Simulation summary

InVO4 (Cmcm) by LDA → unit-cell volume (24 atoms) 311.5 Å³
Al3YN4 (Cm, no. 8) by r2SCAN → unit-cell volume 195.7 Å³, number of formula units Z 2
Au4N3Cl3 (C2, no. 5) by PBE+D4 → unit-cell volume 367.3 Å³, number of atoms in the cell 20, volume per atom 18.36 Å³
Zn4HfZr3O12 (R3) by SevenNet-l3i5 (machine-learned potential) → unit-cell volume (hexagonal axes) 726.8 Å³, number of formula units Z 3, volume per atom 12.11 Å³
SbAs7S12 (Pm, no. 6) by PBE+D3(BJ) → unit-cell volume 422.4 Å³, number of atoms in the cell 20
Ni3Te2 (Cmcm, no. 63) by PET-OMat-S (machine-learned potential) → unit-cell volume 331.8 Å³, number of formula units Z 4
niobium (Im-3m, no. 229) by r2SCAN → unit-cell volume 35.94 Å³, number of atoms in the cell 2
LiSc(OCN)2(OH)2 (Cm, no. 8) by HSE06 → unit-cell volume 287.0 Å³, number of atoms in the cell 24, volume per atom 11.96 Å³
BaSm2O4 (Pnma) by r2SCAN → unit-cell volume (Z = 4) 464.8 Å³, volume per atom 16.60 Å³
Fe2LaSiC (Cmcm, no. 63) by r2SCAN → unit-cell volume 301.8 Å³, number of formula units Z 4
Sr2Cu3TaO6 (P63/mcm) by r2SCAN → unit-cell volume 384.0 Å³, number of formula units Z 2
BiMg2Te2 (P6_3/mmc, no. 194) by PBE+D3(BJ) → unit-cell volume 282.8 Å³, number of atoms in the cell 10
RbYTe2O6 (Pnma, no. 62) by PBE0 → unit-cell volume 755.6 Å³, number of atoms in the cell 40
BeMgTe2 (P3m1, no. 156) by r2SCAN+rVV10 → unit-cell volume (Z = 20) 1938 Å³, volume per atom 24.23 Å³
Zn4S3Te (Cm) by PBE+D3(BJ) → unit-cell volume 346.2 Å³, number of formula units Z 2
ScZr2Al (I4/mmm) by PET-MAD-S 1.6 (machine-learned potential) → unit-cell volume 170.6 Å³, number of formula units Z 2
(S2OF2)(SeF4) (P1) by r2SCAN+D3 → unit-cell volume 177.0 Å³, number of formula units Z 1, volume per atom 17.70 Å³
AgPdTi4 (Cmmm, no. 65) by r2SCAN+rVV10 → unit-cell volume 196.2 Å³, number of formula units Z 2
WBaP3 (C2/m, no. 12) by PBEsol → unit-cell volume 492.0 Å³, number of formula units Z 4, volume per atom 24.60 Å³
MoSn2S6 (R-3) by rev-vdW-DF2 → unit-cell volume (hexagonal axes, Z = 3) 583.1 Å³
Hf3Ti5N8 (P-4m2) by PBE → unit-cell volume 167.9 Å³, number of formula units Z 1
ordered TiCo2Ga0.5Al0.5 (P4/mmm, no. 123) by r2SCAN → unit-cell volume 98.35 Å³, number of atoms in the cell 8
Mg6SSe5 (C2/m) by PET-OMAD-S (machine-learned potential) → unit-cell volume (24 atoms) 473.5 Å³
ordered In1.5Al0.5O3 (Cm, no. 8) by PBE → unit-cell volume 254.8 Å³, number of atoms in the cell 20